Simulation summary

Crystal; Symmetry; Functional; Remark; Result
C6H12CaCoO12; C2/c; r2SCAN+U+rVV10; -; net magnetic moment 0.00 μB/formula unit
monoclinic SbF3; C2; HSE06+D3; -; magnetic moment 0.00 μB per formula unit
monoclinic indium zirconium vanadium oxide (In7ZrV8O32); C2/m; PBEsol; -; total spin moment 0.85 μB/formula unit
tetragonal ThCoNiGa2 intermetallic; P4/nmm; r2SCAN; -; net magnetic moment 0.00 μB per formula unit
Na4CoO4; P212121; r2SCAN; -; magnetic moment 0.00 μB/formula unit
tetragonal MgTiRh intermetallic; P4/nmm; r2SCAN; -; magnetic moment 0.00 μB per formula unit
hexagonal barium vanadium oxide (BaV6O11); P6_3/mmc; rev-vdW-DF2; -; magnetic moment 1.23 μB/formula unit
tetragonal hafnium molybdenum oxide (HfMoO4); I4_1/amd; HSE06; -; magnetic moment 2.00 μB per formula unit
rhombohedral lithium molybdenum sulfide (LiMo6S8); R-3; PBEsol; -; net moment 0.00 μB/formula unit
hexagonal cesium lead manganese fluoride (Cs2PbMnF6); P6_3/mmc; r2SCAN+U; -; magnetic moment per formula unit 0.00 μB
orthorhombic Sr23O26; Pmmm; r2SCAN; the magnetic order is undecided; net moment per formula unit 2.0 μB
Eu2SeS; R-3m; PBE; -; net moment 13.97 μB per formula unit
tetragonal barium iron tantalum oxide (Ba2FeTaO6); P4/mmm; HSEsol; not the ground state; magnetic moment 5.0 μB per formula unit
α-V2Zn2O7; -; r2SCAN; -; total magnetic moment 0.00 μB/formula unit
CoCuIn; P3m1; PBEsol; another spin order may be lower; magnetic moment 0.90 μB per formula unit
Sc2CrZr3N6; P2/m; r2SCAN; -; net moment 0.00 μB/formula unit